Formula & Space group & Method & Result \\
\hline
HfS₈Ti₂Zr & P2, no. 3 & PBE & cell volume V (12 atoms) 252.0 Å³ \\
AlAu₄Cu₅ & P-1, no. 2 & r2SCAN & volume of the conventional unit cell 142.3 Å³; number of formula units Z 1 \\
Ag₂AuBi₂Cs₃ & C2/m, no. 12 & r2SCAN+rVV10 & cell volume V 592.3 Å³; number of atoms in the cell 16; volume per atom 37.02 Å³ \\
AsClCuIn & R3m, no. 160 & PBE+D3(BJ) & volume of the conventional unit cell (hexagonal axes, 12 atoms) 301.7 Å³ \\
Bi₃LiO₁₂Sr₄ & Im-3m, no. 229 & MACE-MPA-0+D3(BJ) (machine-learned potential) & volume of the conventional unit cell (40 atoms) 587.2 Å³ \\
Br₃GaRb & C2/m, no. 12 & PBEsol & conventional cell volume 720.2 Å³; number of atoms in the cell 20 \\
AlIr₂Mg & Fm-3m, no. 225 & r2SCAN & cell volume V (16 atoms) 222.2 Å³; volume per atom 13.89 Å³ \\
WPt3 & P63/mmc & LDA & unit cell volume (8 atoms) 118.6 Å³ \\